First-principles data

We ran vdW-DF3-opt1 on InGeGaTe3 (space group P3m1) and found that its cell volume V is 162.6 Å³ and its number of formula units Z is 1. We ran PBEsol on zirconium tantalum silicide (ZrTaSi2) (space group P2_1/m) and found that its unit cell volume is 128.3 Å³, its number of formula units Z is 2 and its volume per atom is 16.04 Å³. We ran r2SCAN+SOC on intermetallic NbCu2 (space group I4/mmm) and found that its cell volume V (Z = 2) is 82.21 Å³. When yttrium hafnium tantalum nitride (YHf4Ta4N10) (space group P2/m) is calculated with r2SCAN, the unit cell volume is 227.2 Å³ and the number of atoms in the cell is 19. We ran optB88-vdW on PtTiS2Se2 (space group P-3m1) and found that its unit-cell volume (Z = 1) is 127.2 Å³ and its volume per atom is 21.20 Å³. We ran r2SCAN on β-cristobalite SiO2 (space group I-42d) and found that its conventional cell volume (12 atoms) is 180.4 Å³ and its volume per atom is 15.03 Å³. When W3TeS5 (space group C2/m) is calculated with r2SCAN+rVV10, the unit cell volume (Z = 4) is 702.7 Å³ and the volume per atom is 19.52 Å³. We ran PET-OMat-S (machine-learned potential) on lanthanum nickel arsenide (LaNiAs) (space group P6_3/mmc) and found that its volume of the unit cell (Z = 2) is 123.8 Å³. When silver indium germanide (Ag2InGe) (space group P6_3/mmc) is calculated with r2SCAN, the volume of the conventional unit cell (Z = 2) is 153.9 Å³. When Al2SeS (space group P-6m2) is calculated with r2SCAN+D4, the volume of the conventional unit cell is 187.2 Å³ and the number of formula units Z is 2. We ran PBE on γ-TiH (space group P4_2/mmc) and found that its conventional cell volume is 40.12 Å³ and its number of formula units Z is 2. When sodium gold carbide (NaAuC2) (space group C2/m) is calculated with PBEsol, the volume of the unit cell is 143.2 Å³ and the number of atoms in the cell is 8. We ran PET-OMAD-S (machine-learned potential) on tin phosphide (Sn3P4) (space group P-43m) and found that its volume of the unit cell is 170.3 Å³ and its number of atoms in the cell is 7. We ran mBEEF on intermetallic Ag4Pt5 (space group I4/mmm) and found that its unit cell volume is 282.0 Å³ and its number of formula units Z is 2. When Li3Bi-type Na3N is calculated with r2SCAN, the volume of the conventional unit cell is 227.7 Å³, the number of formula units Z is 4 and the volume per atom is 14.23 Å³. We ran r2SCAN on titanium tantalum carbide (Ti3TaC2) (space group R-3m) and found that its conventional cell volume (hexagonal axes, Z = 6) is 481.3 Å³. We ran PET-OMat-S (machine-learned potential) on marcasite-type FeP2 and found that its unit cell volume is 76.08 Å³ and its number of formula units Z is 2. We ran HSE06 on Co4La2SiGeN2 (space group Amm2) (remark: doubtful) and found that its cell volume (20 atoms) is 298.8 Å³. We ran r2SCAN+U on Fe3VO6 (space group P1) and found that its unit cell volume is 218.0 Å³ and its number of atoms in the cell is 20. When GaSb (space group I-4m2) is calculated with PBE, the volume of the unit cell is 97.72 Å³, the number of formula units Z is 2 and the volume per atom is 24.43 Å³. We ran r2SCAN on coloradoite (HgTe) and found that its conventional cell volume (8 atoms) is 284.0 Å³. We ran PBE on intermetallic Zr2Nb7Ga (space group P4/mmm) and found that its unit-cell volume (Z = 1) is 187.8 Å³ and its volume per atom is 18.78 Å³. When intermetallic BaAgIn2 (space group Cmcm) is calculated with r2SCAN, the volume of the unit cell is 469.9 Å³ and the number of formula units Z is 4. When BiRuO7Se (space group P-3) is calculated with r2SCAN+rVV10, the unit cell volume (Z = 2) is 288.6 Å³. When strontium indium silicide (Sr2InSi) (space group C2) is calculated with HSE06, the unit cell volume (8 atoms) is 257.1 Å³. We ran PBEsol on copper oxide (CuO) (space group P4_2/mnm) and found that its cell volume V (Z = 4) is 93.31 Å³. We ran r2SCAN on Cu3AsS4 (space group Pc) and found that its unit cell volume (Z = 2) is 289.7 Å³. We ran r2SCAN on intermetallic MgPb3 (space group Pm-3m) and found that its conventional cell volume is 114.8 Å³ and its number of formula units Z is 1. We ran r2SCAN+rVV10 on beta-P4S5 and found that its unit cell volume is 413.5 Å³ and its number of atoms in the cell is 18. We ran r2SCAN on CaSr8BaSi4Se8 (space group R-3m) and found that its cell volume V (hexagonal axes) is 1885 Å³, its number of atoms in the cell is 66 and its volume per atom is 28.56 Å³. We ran HSE06 on ceria (CeO2) (space group Fm-3m) and found that its unit-cell volume is 157.0 Å³ and its number of formula units Z is 4. We ran PBEsol on intermetallic Y2Ga3Al3 (space group Pmmm) and found that its unit cell volume is 149.1 Å³ and its number of formula units Z is 1.